compound; symmetry; theory; bulk-to-shear modulus ratio; longitudinal speed of sound [km s⁻¹]; transverse wave speed c_T [km s⁻¹]; Debye sound velocity v_D [km s⁻¹]; Debye characteristic temperature [K]; minimum lattice thermal conductivity κ_min [W/mK]
Mg2Cr3TiS8; R-3m; r²SCAN; 2.85; 6.35; 3.11; 3.49; 388; 0.98
monoclinic Ag2HfF6; P2_1/c, #14; r²SCAN; 3.34; 2.10; 0.97; 1.09; 127; 0.34